{"compound": "SnVSbO6", "space_group": "P-31c", "method": "r2SCAN+U", "NN Sb–O separation [Å]": 1.99, "NN V–O separation [Å]": 2.01, "NN Sn–O separation [Å]": 2.09}